Computed values

Crystal	Symmetry	Case	Theory	Remark	Result	measured
Pt3Be deposited on amorphous Al2O3	-	-	r²SCAN with HSE06 band edges	a learned potential made the glass; doubtful	Schottky barrier to the valence band 3.156 eV	-
ClO3SeTm	Pnma	(010) face, terminated by O over TmSeOCl, from the bulk band edges	HSE	4f levels left out	E_vac − E_CBM 2.5 eV	-
GaNi16Si31	I-43m	-	r²SCAN	-	shear modulus 60 GPa; E 160 GPa	-
TlMgNpBr6	P-31c	-	r²SCAN+rVV10 shifted to the HSE06 gap	-	direct absorption edge (α = 1 μm⁻¹) 4.70 eV; theoretical blueshift of the absorption onset from the bandgap 0.91 eV; direct absorption edge (α = 10 μm⁻¹) 4.86 eV; direct-transition absorption coefficient α(589 nm) 0.00 per μm; maximum theoretical PV efficiency for a 0.5-micrometer-thick absorber (direct absorption only) 0.0 %	-
BiCuSnTe3	P21/m	(010) face, film 8.5 angstroms in thickness	HSE	doubtful: this k-mesh is coarse for a metal	surface IP 5.2 eV	-
LaPd5Y4	P4/mmm	-	r²SCAN	-	stiffness matrix element C11 137 GPa; stiffness matrix element C12 67.4 GPa; stiffness matrix element C13 68.5 GPa; stiffness matrix element C33 146 GPa; stiffness matrix element C44 22.2 GPa; stiffness matrix element C66 29.1 GPa	-
I6Na2Ti	P21/c	-	r²SCAN	-	Tr(ε_∞)/3 6.20; average total dielectric constant (electronic + ionic) 13.3; average polar optical phonon energy ħω_po 24 meV; mean phonon energy 12 meV	-
MgO3Zn2	Cc	300 K	r²SCAN	-	lattice contribution to the thermal conductivity 26 W/(m·K); lattice thermal conductivity κ_l in the absence of isotopic disorder 28 W/(m·K); phonon thermal conductivity κ_ph in grains of size 100 nm 12 W/(m·K); lattice thermal diffusivity 9.6 mm²/s; constant-volume heat capacity 2.72 MJ/(m³ K); mode-heat-capacity-weighted average anharmonic linewidth as a percentage of frequency 0.96	-
I-42d CuGaTe2(110) on P-4m2 InGaAs2(100) [zincblende (110)]	-	-	r²SCAN+rVV10 with HSE06 band edges	not checked against measurements	barrier height for holes going from CuGaTe2 to InGaAs2 0.11 eV; barrier height for electrons going from InGaAs2 to CuGaTe2 0.75 eV	-
In2Se3	C2/m	at 300 K	r²SCAN+rVV10	-	50% thermal conductivity accumulation frequency at 100 nm grain size 38 1/cm; 90% thermal conductivity accumulation frequency at 100 nm grain size 141 1/cm	-
HfNiZn2	Cmcm	-	r²SCAN	-	ω_p 4.38 eV; r.m.s. Fermi speed 4.64 ×10⁵ m/s; bulk resistivity × electron mean free path 12.6 ×10⁻¹⁶ Ω m²; plasma frequency along the direction where it is lowest 4.15 eV; largest principal plasma frequency 4.59 eV; ρ_0λ along the best axis 11.9 ×10⁻¹⁶ Ω m²	-
SiGeS4	I-4	-3% biaxial strain in the (100) plane	HSE	-	theoretical minimum direct band gap 3.884 eV; ΔE vs. the undeformed cell 10.13 meV per atom; mean in-plane normal stress in the tension-positive convention -2.313 GPa	-
Ba2BN2F	Pnma	partner: Ag(001)	r²SCAN	-	r²SCAN adhesion energy per unit area on silver (001) 0.39 J/m^2	-
La5O12Y3	I212121	-	r²SCAN	-	highest thickness-shear piezoelectric coupling K² 0.0 %; largest effective transverse piezoelectric coefficient of a clamped film 0.06 C m⁻²; maximum piezoelectric energy-harvesting figure of merit (FOM) 0.03 GPa	-
Br6OsRb2	I4/mmm	-	r²SCAN+rVV10	-	maximum spin moment within an atomic sphere 1.25 μ_B	-
orthorhombic yttrium(III) fluoride	-	diffusion of interstitial Fe, triply positive, unpaired electrons: 5	HSE	-	migration energy barrier along the [0 1 0] direction 1.78 eV	-
C4H9NO	P21/c	-	r²SCAN+rVV10	-	N 2p PDOS per atom integrated over occupied states 4.1; DOS-weighted average of E − E_VBM over occupied N 2p states -4.65 eV	-
Au2SeCl6	C2/c	-	r²SCAN+rVV10	-	E_f -0.4 eV/atom	-
Rb2CaV2O7	P21/c	-	r²SCAN shifted to the HSE06 gap	-	static index of refraction (electronic only) 1.80; optical dielectric constant 3.25; real refractive index (589 nm) 1.84; Δn (long-wavelength limit) 0.082; Δn at 589 nm 0.087; Abbe number V_d 29	-
H7N2O5PV	P21	-	r²SCAN+U+rVV10	-	energy above hull (E_hull) 0.0 meV per atom; density ρ 2.40 g/cm^3	-
C18H20Cd2N10O12	P-1	-	r²SCAN+rVV10	-	energy above hull (E_hull) 197 meV per atom; E_coh 4.82 eV/atom; density ρ 2.26 g/cm^3	-
rock-salt PbSe	Fm-3m	on the r2SCAN+rVV10 structure	HSE	-	theoretical bandgap energy 0.7 eV	band gap = 0.26 eV (halite, 298 K)
CoGaO5Sr2	Cmc21	-	HSE	-	size of the largest magnetic moment inside any cobalt atomic sphere 2.87 μ_B; size of the largest magnetic moment inside any oxygen atomic sphere 0.34 μ_B	-
CuSeTl	P63/mmc	-	HSE	-	atomic volume 24 A^3/atom	-